Calculated properties

According to DFT (r2SCAN), BaZrGe3O9 (space group P-6c2) has a unit cell volume of 438.5 Å³ and a number of atoms in the cell of 28.
According to MACE-MPA-0 (machine-learned potential), Ni3Zn3Pb2 (space group Pmm2) has a unit cell volume (Z = 1) of 138.2 Å³.
At the r2SCAN+rVV10 level, MnNiP (space group P4/nmm) shows a unit cell volume (Z = 2) of 72.36 Å³ and a volume per atom of 12.06 Å³.
At the SevenNet-0 (machine-learned potential) level, WCrSi4 (space group Cmmm) shows a unit cell volume (12 atoms) of 154.1 Å³.
According to DFT-PBEsol, Fe9Al2In (space group P-3m1) has a unit cell volume (Z = 1) of 146.5 Å³.
According to PBE+D3(BJ), MgIn2Se4 (space group R-3m) has a unit cell volume (hexagonal axes, 21 atoms) of 567.9 Å³.
According to DFT (r2SCAN), HfO2 (space group Pa-3) has a unit cell volume of 137.4 Å³, a number of atoms in the cell of 12 and a volume per atom of 11.45 Å³.
According to PET-OMat-S (machine-learned potential), VB (space group I4_1/amd) has a unit cell volume of 145.8 Å³, a number of formula units Z of 8 and a volume per atom of 9.110 Å³.